First-principles data

r2SCAN+U shifted to the HSE06 gap run on Mg2NbMoO6 (R3, rhombohedral) finished: calculated absorption onset energy minus bandgap = 0.04 eV, direct-transition absorption onset at α = 10 × 10⁴ cm⁻¹ = 2.64 eV, absorption coefficient at 589 nm from direct transitions = 0.00 per μm, ideal solar cell efficiency η (thickness L = 0.5 μm, direct absorption) = 10.5 %
DFT (r2SCAN) run on ZrTiPdCu (P4mm, tetragonal) finished: B_0 = 140 GPa
DFT (r2SCAN) run on Mg2ScO2(BO3) (Pbam, orthorhombic) finished: principal component of the electric field gradient at the scandium site = 4.51 ×10²¹ V/m², EFG asymmetry parameter η at the Sc site = 0.58, abs(C_Q) for Sc = 24.0 MHz, highest zero-field quadrupole resonance frequency of the Sc nuclei = 4.96 MHz, principal component of the electric field gradient at the boron site = 2.75 ×10²¹ V/m², EFG asymmetry parameter η at the B site = 0.09
DFT (r2SCAN) run on TlBa6Lu2Ta3O18 (I4/m, tetragonal), (1 0 1)-oriented surface (remark: may be polar) finished: specific surface energy = 1.3 J m⁻²